We ran LDA on LiNiGa (P-62m) and found that its cell volume is 106.4 Å³ and its number of formula units Z is 3.
We ran CHGNet 0.3.0 (machine-learned potential) on tin dioxide (SnO2) (P213) and found that its unit cell volume (24 atoms) is 496.5 Å³ and its volume per atom is 20.69 Å³.
We ran r²SCAN on LaScPt (I4/mmm) and found that its unit-cell volume (12 atoms) is 296.8 Å³.
When cubic antiperovskite Ba3SnO is calculated with MACE-MPA-0 (machine-learned potential), the conventional cell volume (5 atoms) is 165.8 Å³.
We ran MACE-MPA-0 (machine-learned potential) on Ag3NO3Se (R3c) and found that its unit-cell volume (hexagonal axes, Z = 6) is 760.7 Å³.
We ran r²SCAN+U on LuCu6Ta7O22 (R-3) and found that its unit cell volume (hexagonal axes) is 1290 Å³, its number of formula units Z is 3 and its volume per atom is 11.94 Å³.
When NaNbSiO5 (P21/c) is calculated with r²SCAN, the unit cell volume (32 atoms) is 391.0 Å³ and the volume per atom is 12.22 Å³.
We ran r²SCAN on AgZnF4 (P42/m) and found that its conventional cell volume (24 atoms) is 322.6 Å³ and its volume per atom is 13.44 Å³.
We ran r²SCAN on Sr2Pd3AgZn4 (P-4m2) and found that its unit-cell volume (Z = 1) is 201.2 Å³.
When Ti7TaC8 (Fm-3m) is calculated with r²SCAN, the cell volume V (64 atoms) is 656.6 Å³.
When MgHf3N4 (Pm-3m) is calculated with AM05, the unit cell volume is 88.90 Å³, the number of atoms in the cell is 8 and the volume per atom is 11.11 Å³.
We ran SevenNet-l3i5 (machine-learned potential) on Cu2Ge (Pnma) (remark: doubtful: it relaxed to a cell whose proportions differ from the given one's by over 8%) and found that its unit cell volume (Z = 4) is 162.4 Å³.
We ran SevenNet-l3i5 (machine-learned potential) on SrCaZr2O6 (I-42m) and found that its conventional cell volume (20 atoms) is 279.6 Å³ and its volume per atom is 13.98 Å³.
We ran r²SCAN on ζ-Ta4C3 (R-3m) and found that its volume of the conventional unit cell (hexagonal axes, 21 atoms) is 257.7 Å³ and its volume per atom is 12.27 Å³.
When Mo2RhNi (P4/mmm) is calculated with PET-OMat-S (machine-learned potential), the volume of the unit cell is 55.81 Å³ and the number of atoms in the cell is 4.
When MoFe5 (F-43m) is calculated with r²SCAN, the unit cell volume (Z = 4) is 299.8 Å³ and the volume per atom is 12.49 Å³.
When CdSn5Te2S4 (C2/m) is calculated with SevenNet-l3i5 (machine-learned potential), the unit-cell volume (Z = 2) is 639.1 Å³.
We ran PBE on HfZrS4 (I-4m2) and found that its cell volume is 289.0 Å³ and its number of formula units Z is 2.
We ran LDA on ZnMnS2 (R3m) (remark: not the ground state) and found that its volume of the unit cell (hexagonal axes, 12 atoms) is 233.7 Å³.
When Ge7Se6Te (C2/m) is calculated with PBEsol, the conventional cell volume (28 atoms) is 616.2 Å³ and the volume per atom is 22.01 Å³.
When Ca2CdSeO6 (Fm-3m) is calculated with PBEsol, the cell volume V is 487.1 Å³, the number of formula units Z is 4 and the volume per atom is 12.18 Å³.
When LaAlNb2O8 (P2) is calculated with SevenNet-l3i5+D3(BJ) (machine-learned potential), the volume of the conventional unit cell (12 atoms) is 146.8 Å³.
We ran r²SCAN+rVV10 on Ga4B9N9S4 (P3m1) and found that its unit cell volume is 696.3 Å³, its number of formula units Z is 2 and its volume per atom is 13.39 Å³.
We ran HSE06 on ordered InAs0.5P0.5 (P-4m2) and found that its volume of the conventional unit cell is 108.2 Å³ and its number of atoms in the cell is 4.
We ran MACE-MPA-0 (machine-learned potential) on LiVO2 (I41/amd) and found that its volume of the conventional unit cell (32 atoms) is 308.1 Å³.
When AuScO (P4/nmm) is calculated with r²SCAN, the cell volume V is 91.50 Å³ and the number of formula units Z is 2.
When RbSrHgBi (F-43m) is calculated with r²SCAN, the volume of the unit cell is 582.9 Å³ and the number of formula units Z is 4.
When Ba2TiSnO6 (Amm2) is calculated with LDA+U, the unit cell volume (20 atoms) is 262.9 Å³ and the volume per atom is 13.15 Å³.
When fcc Ir (Fm-3m) is calculated with PBEsol, the unit-cell volume is 56.20 Å³, the number of atoms in the cell is 4 and the volume per atom is 14.05 Å³.
When VWPt2 (C2/m) is calculated with r²SCAN, the volume of the conventional unit cell (Z = 2) is 117.4 Å³ and the volume per atom is 14.67 Å³.
We ran r²SCAN+D3(BJ) on C12H12Cl4N2Pt (P-1) and found that its unit cell volume is 354.8 Å³, its number of atoms in the cell is 31 and its volume per atom is 11.45 Å³.
We ran PBEsol on WTiGe2 (Pmm2) and found that its cell volume V is 61.56 Å³ and its number of formula units Z is 1.